{"compound": "ordered Sr0.5Ca0.5Te", "space_group": "R3m, rhombohedral", "method": "LDA", "remark": "doubtful: it includes the strain energy of another functional's geometry", "total-energy difference E − E_P4/mmm [meV per atom]": 50.83}